Simulation summary

[r2SCAN+rVV10] francium europium zinc telluride (FrEuZnTe3) (Cmcm, #63): bandgap calculated with spin–orbit coupling (SOC) = 0.00 eV